{"formula": "tetragonal Sc3HfAg4", "sg": "I4/mmm", "case": "I4/mmm order with 50% unlike pairs", "xc": "r2SCAN+SOC", "density of states within about 0.4 eV of the Fermi level [states/eV per atom]": 0.953}